Simulation summary

| crystal | space group | system | functional | remark | result |
|---|---|---|---|---|---|
| ZnMgTe2 | I-42d, No. 122 | (110) in-plane biaxial strain of +0.5% | DFT-PBEsol | - | lowest zone-centre optic mode frequency (negative when imaginary) 51.26 cm^-1 |
| t-ZrO2 | - | interstitial Zr (Zr_i), at the chemical potential limit most favorable to the defect | r2SCAN with HSE06 band edges | further charges may be stable | charge-state +4 formation energy (E_F at the VB maximum) -11.91 eV; charge-state +3 formation energy (E_F at the VB maximum) -8.20 eV; charge-state +2 formation energy (E_F at the VB maximum) -4.48 eV; charge-state +1 formation energy (E_F at the VB maximum) -0.45 eV; charge-state 0 formation energy (E_F at the VB maximum) 3.71 eV |
| ZnCuYP2 | P3m1, No. 156 | calculated at 600 K | DFT (r2SCAN) | - | a-axis lattice thermal conductivity 3.0 W/(m·K); lattice thermal conductivity κ_l in the b direction 3.0 W/(m·K); c-axis lattice thermal conductivity 1.4 W/(m·K) |
| Ti4YLa4N10 | I4/mmm, No. 139 | - | hybrid DFT (HSE06) | - | crystallographic density D_x 6.09 g/cm3 |
| SnZnRu2 | Fm-3m, No. 225 | - | DFT (r2SCAN) | - | plasma energy ħω_p 6.57 eV; root-mean-square Fermi velocity 5.43 ×10⁵ m/s; ρλ 7.02 ×10⁻¹⁶ Ω m²; spin polarization of the current -3 % |
| AlTaHf2 | P4/mmm, No. 123 | - | DFT (r2SCAN) | - | volume per atom 19.4 Å³ per atom |
| Y2PdPt3In2 | P3m1 | - | DFT (r2SCAN) | - | R(450 nm) 42 %; R(550 nm) 47 %; R(633 nm) 55 %; R(650 nm) 57 % |
| Sc7CoBr12 | R-3, No. 148 | p-type carriers | r2SCAN + SOC | The undoped crystal's own electrons and holes change the coefficient by 10 μV/K or more up to 10¹⁹ per cm³ at 300 K, up to 10²¹ at 600 K and up to 10²¹ at 900 K, and the second set's often at heavier doping and lower temperature too. Those values hang on the gap, and on giving electrons and holes the same relaxation time. r2SCAN usually makes a gap too narrow. HSE06 gives these bands a gap of 0.64 eV | (S²σ/τ)_max at room temperature 11 ×10¹⁰ W/(m K² s); (S²σ/τ)_max at T = 600 K 10 ×10¹⁰ W/(m K² s); (S²σ/τ)_max at T = 900 K 7.1 ×10¹⁰ W/(m K² s) |
| SnZn2Rh4Mg | P4/mmm, No. 123 | - | DFT (r2SCAN) | - | Rh 4d electron count per atom (filled states) 8.7; centroid of the occupied Rh 4d PDOS (E_F = 0) -2.18 eV; Zn 3d electron count per atom (filled states) 10; centroid of the occupied Zn 3d PDOS (E_F = 0) -6.91 eV; Sn 5s electron count per atom (filled states) 1.3; centroid of the occupied Sn 5s PDOS (E_F = 0) -8.47 eV |
| Ti2W2C3 | Cmmm | - | DFT-PBEsol | - | magnetization M 0.00 μB/atom |
| Hf3PdAl2 | Fd-3m | interstitial N | DFT (r2SCAN) | - | binding energy of a single interstitial N atom 4.53 eV; effective volume of one added nitrogen atom -0.5 Å3; change in total magnetization of the cell upon insertion of one N atom -3.18 μB |
| TiSi2C3 | P3m1, No. 156 | - | optB88-vdW | - | volume per atom 11.4 Å³ per atom |
| amorphous Fe90Nb5Ta5 | - | - | DFT (r2SCAN) | a learned potential made the glass | dens. 8.414 g/cm3; mean coordination number 12.66; average nearest-neighbor bond length 2.624 Å; formation energy 0.138 eV atom⁻¹ |
| InBi2YO6 | P21/c, No. 14 | calculated at 300 K | DFT (r2SCAN) | - | 3rd-order/2nd-order force ratio in percent for thermal displacements with classical statistics 16; 4ph percentage of the scattering rate of heat-carrying modes 15; 100 × κ_C/(κ_P + κ_C) 13 |
| TiHfAg2O5 | P1, No. 1 | - | DFT (r2SCAN) | - | volume per atom 14.0 Å³ per atom |
| Na3SeO4F | P-43m, No. 215 | - | DFT (r2SCAN) | - | effective mass of electrons 0.58 m_e |